r2SCAN+rVV10 gives Y8Ge3Te5 (space group R-3m) a hyperbolic bandwidth of 0.00 eV and an average imaginary part of the interband relative permittivity (800–2500 nm) of 3.7.